Simulation summary

Within DFT-r2SCAN, tetragonal Cu₃NiS₄ (No. 121) is found to have an elastic constant (C11) of 107 GPa, an elastic constant (C12) of 79.9 GPa, an elastic constant (C13) of 80.6 GPa, an elastic constant (C33) of 101 GPa, an elastic constant (C44) of 28.4 GPa and an elastic constant (C66) of 26.2 GPa.
monoclinic BaVO₂(AsO₄) (No. 14) was studied in DFT-r2SCAN, where its elastic constant (C44) equals 36.8 GPa, its elastic constant (C55) equals 36.5 GPa, its elastic constant (C66) equals 28.0 GPa, its elastic constant (C15) equals 2.7 GPa, its elastic constant (C25) equals 0.9 GPa and its elastic constant (C35) equals 0.7 GPa.
triclinic Ba₂Cu₂CrF₁₂ (No. 2) was studied in r²SCAN+U, where its elastic constant (C45) equals -4.1 GPa, its elastic constant (C46) equals 0.5 GPa and its elastic constant (C56) equals 0.1 GPa.
orthorhombic Y₃Si₄ (No. 63) was studied in DFT-r2SCAN, where its elastic constant (C44) equals 47.4 GPa, its elastic constant (C55) equals 74.6 GPa and its elastic constant (C66) equals 66.8 GPa.
Within DFT-r2SCAN, MgZn2CrN4 (Pmn21) is found to have an elastic constant (C44) of 57.6 GPa, an elastic constant (C55) of 64.7 GPa and an elastic constant (C66) of 65.9 GPa.
Within DFT-r2SCAN, monoclinic VNi₄P₁₆ (No. 15) is found to have an elastic constant (C11) of 278 GPa, an elastic constant (C12) of 69.3 GPa, an elastic constant (C13) of 61.0 GPa, an elastic constant (C22) of 238 GPa, an elastic constant (C23) of 60.1 GPa and an elastic constant (C33) of 275 GPa.
Within DFT-r2SCAN, monoclinic Sc₃MnGa₃ (No. 12) is found to have an elastic constant (C46) of 1.8 GPa.
Within DFT-r2SCAN, B-type thulium(III) oxide is found to have an elastic constant (C44) of 46.5 GPa, an elastic constant (C55) of 88.2 GPa, an elastic constant (C66) of 111 GPa, an elastic constant (C15) of 18.4 GPa, an elastic constant (C25) of 19.4 GPa and an elastic constant (C35) of -6.7 GPa.